Simulation summary

| compound | symmetry | functional | result |
|---|---|---|---|
| Au3Al2GaSe6 | Cm | DFT (PBEsol) | unit cell volume (Z = 2) 597.6 Å³ |
| spinel tritin tetranitride | Fd-3m | DFT (PBE) | volume of the unit cell 764.0 Å³; number of atoms in the cell 56 |
| CoNiAl2 | Pmc21 | PET-OMat-S (machine-learned potential) | cell volume (Z = 2) 97.39 Å³ |
| LaAuO6Se | P-1 | r²SCAN+rVV10 | cell volume (18 atoms) 274.0 Å³; volume per atom 15.22 Å³ |
| Sn2RhZnSr | P4/nmm | DFT (PBEsol) | cell volume (Z = 2) 227.5 Å³ |
| Sn7PbSr8K8HCl38F | P1 | DFT (r2SCAN) | conventional cell volume 1736 Å³; number of formula units Z 1 |
| Pd4La2Ge3P | P-4m2 | DFT (r2SCAN) | cell volume 192.0 Å³; number of formula units Z 1; volume per atom 19.20 Å³ |
| FeSrCs2I5F | Cm | r²SCAN+U | cell volume V (20 atoms) 793.2 Å³ |
| BiIn2Zr12As | Fm-3 | DFT (r2SCAN) | unit cell volume 1419 Å³; number of formula units Z 4 |
| AlLa2Te | R-3m | hybrid DFT (HSE06) | unit cell volume (hexagonal axes) 398.5 Å³; number of atoms in the cell 12 |
| cubic Na3Sb | Fm-3m | DFT (PBEsol) | volume of the unit cell (16 atoms) 414.2 Å³ |
| TlCs2PO4 | Imm2 | DFT (PBEsol) | cell volume 334.1 Å³; number of atoms in the cell 16 |
| NiPt3Fe4 | Pmmm | MACE-MPA-0 (machine-learned potential) | unit cell volume 108.0 Å³; number of formula units Z 1 |
| Ti2GeSi3 | P4/mmm | SCAN | volume of the unit cell 175.3 Å³; number of formula units Z 2 |
| Li3Ir8Ge5 | Pm-3m | DFT (PBEsol) | unit cell volume (16 atoms) 208.5 Å³ |
| PtTe | R-3m | rev-vdW-DF2 | cell volume V (hexagonal axes, 12 atoms) 277.8 Å³ |
| RuBi12O20 | I23 | DFT (r2SCAN) | unit-cell volume (Z = 2) 1072 Å³ |
| InAuAgPd3 | P3m1 | DFT (LDA) | volume of the unit cell (6 atoms) 93.75 Å³ |
| SnZnAgRu | F-43m | optB88-vdW | unit cell volume (Z = 4) 268.2 Å³; volume per atom 16.76 Å³ |
| Mg2Rh6CaSr3 | R3m | DFT (r2SCAN) | cell volume (hexagonal axes) 708.2 Å³; number of formula units Z 3 |
| NaAlSi2N4 | I-4 | DFT (r2SCAN) | volume of the conventional unit cell 165.6 Å³; number of atoms in the cell 16 |
| scandium monotelluride | Fm-3m | PET-OMAD-S (machine-learned potential) | unit cell volume (8 atoms) 194.5 Å³ |
| Ag5Pd4 | I4/mmm | DFT (PBEsol) | volume of the conventional unit cell 281.3 Å³; number of atoms in the cell 18; volume per atom 15.63 Å³ |
| ZrCl4 | P2/c | PBE+D3(BJ) | cell volume (Z = 2) 272.4 Å³ |